Computed values

| Compound | Symmetry | Case | Theory | Remark | Result |
|---|---|---|---|---|---|
| Cs4ZnGe2O7 | P-1 | - | r2SCAN shifted to the HSE06 gap | - | static index of refraction (electronic only) 1.67; high-frequency dielectric constant 2.80; refractive index at a wavelength of 589 nm 1.70; optical anisotropy Δn in the long-wavelength limit 0.036; optical anisotropy Δn (589 nm) 0.039; Abbe number 42 |
| CrFeCoO$_4$ | #74 | - | r2SCAN+U | - | energy above the ground-state hull 15 meV/atom; density ρ 5.26 g/cc |
| RbLi2SeCl | I4mm | - | r2SCAN+rVV10 | - | E$_{form}$ -1.70 eV per atom |
| VInF3 | Pm-3m | Mo substituting for V, 1 in 6 | r2SCAN meta-GGA | - | calculated HOMO-LUMO gap 0.000 eV |
| Bi$_2$CaSrO$_6$ | #146 | biaxially strained by -0.75% in the (10-10) plane | DFT (PBEsol) | without LO-TO splitting | highest Γ-point phonon frequency 595 cm⁻¹ |
| BaY2PtO5 | P4/mbm | - | GW (G0W0@r2SCAN) | - | calculated min. direct gap 4.36 eV; quasiparticle renormalization factor Z at the VBM 0.77; quasiparticle weight at the conduction band minimum 0.83; calculated band gap with SOC 4.12 eV; calculated E$_g$^dir (with SOC) 4.20 eV |
| NpPtBa$_2$O$_6$ | #12 | - | r2SCAN+U | - | energy above the ground-state hull 38 meV/atom; density ρ 8.17 g/cc |
| Pd$_2$Th$_3$Si$_4$ | #12 | (310)-oriented surface | r2SCAN meta-GGA | - | surface energy 1.34 J/m² |
| H$_2$BrI | #8 | - | r2SCAN+rVV10 | - | energy offset between the first and second valence bands 0.41 eV |
| K2IrCl5·H2O | Pnma | - | r2SCAN meta-GGA | - | max. phonon frequency 3457 cm⁻¹; highest LO phonon frequency at Γ 3457 cm⁻¹; ⟨ω$_{ph}$⟩ 456 cm⁻¹; Debye temperature θ$_D$ from the average phonon frequency 875 K; largest gap in the phonon spectrum 1757 cm⁻¹; ZPVE 84.9 meV/atom |
| tetragonal NdAg2Ge2 | I4/mmm, No. 139 | (0 0 1) facet, terminated by a half layer of Ag, with Ge beneath | r2SCAN meta-GGA | - | isotropic surface stress f (tensile positive) 0.1 N/m |
| CoPt2Si3 | P21/m | - | HSEsol | - | calculated electronic band gap 0.00 eV |
| Sr2BiGaTe5 | Cmc21 | - | r2SCAN+rVV10 | - | elastic shear modulus 17.9 GPa; tensile modulus 46.0 GPa; transverse contraction ratio 0.29; density ρ 6.03 g/cc; B 35.6 GPa; elastic anisotropy index Aᵁ 1.0 |
| tetragonal SrLi2SiTe4 | I-42m, No. 121 | - | DFT (PBEsol) | without LO-TO splitting | highest Γ-point phonon frequency 351 cm⁻¹ |
| Cs$_2$B$_{12}$H$_{12}$ | #202 | holes | HSE06 + SOC | The holes are so heavy that they may hop rather than move in bands, which the calculation assumes | maximum power factor divided by relaxation time at room temperature 2.5 ×10¹⁰ W/(m K² s); maximum power factor divided by relaxation time at 600 K 2.7 ×10¹⁰ W/(m K² s); maximum power factor divided by relaxation time at 900 K 4.1 ×10¹⁰ W/(m K² s) |
| ULi$_4$O$_5$ | #87 | electrons in the conduction band | HSE06 + SOC | The electrons are so heavy that they may hop rather than move in bands, which the calculation assumes | maximum power factor divided by relaxation time at room temperature 8.0 ×10¹⁰ W/(m K² s); maximum power factor divided by relaxation time at 600 K 6.6 ×10¹⁰ W/(m K² s); maximum power factor divided by relaxation time at 900 K 7.4 ×10¹⁰ W/(m K² s) |
| ZnRh$_4$Y$_3$ | #166 | - | r2SCAN meta-GGA | - | unscreened Drude ħω_p 4.59 eV; energy of the lowest plasmon mode 12.00 eV; −ε$_1$/ε$_2$ at 633 nm 0.33; absorptance averaged over the solar spectrum in the opaque limit 42 %; VLT (10 nm film) 37 %; width of the hyperbolic frequency range 0.00 eV |
| glassy Nb$_2$O$_5$-SiO$_2$-GeO$_2$ (molar ratio 24.2:46:29.8) | - | - | r2SCAN+rVV10 | a learned potential made the glass; the cells have voids | density ρ 3.24 g/cc |
| Hf3TiAs4 | P3m1 | (11-20) surface, 3.7 Å film | HSE06 hybrid DFT | - | calculated electronic band gap 0.00 eV |
| InGaAs$_2$(001) contacted by Co$_2$Si | - | - | r2SCAN with HSE06 band edges | this method failed a lab check: a barrier's change between two contacts on one III–V crystal; this method failed a lab check: a barrier's change between two nitrides or other such compounds on Si or Ge | E$_c$ − E$_F$ at the interface 0.01 eV; E$_F$ − E$_v$ at the interface 0.51 eV |
| K5NbO4Cl2 | Amm2 | - | r2SCAN meta-GGA | - | EFG V$_{zz}$ (Nb) -2.96 ×10²¹ V/m²; EFG asymmetry parameter η at the Nb site 0.38; absolute value of eQV_zz/h at the niobium nucleus 22.9 MHz; highest Nb NQR frequency 3.77 MHz; EFG V$_{zz}$ (Cl) -3.11 ×10²¹ V/m²; EFG asymmetry parameter η at the Cl site 0.44 |
| NiPd5InSn | Amm2 | - | OFR2 | doubtful: it includes the strain energy of another functional's geometry | E$_{form}$ -0.38 eV per atom |
| Ni$_3$Co$_3$FeMn | #12 | lattice fixed to that of MnFePd$_3$Ni$_3$ | DFT (PBEsol) | - | average nearest-neighbor distance 2.597 Å; average distance from the Co site to its 12 nearest neighbors 2.608 Å |
| film of orthorhombic BaAu$_2$P$_4$(001) on cubic ZnS(100), coincidence cell 2 | - | - | r2SCAN+rVV10 | - | minimum interfacial distance 2.21 Å |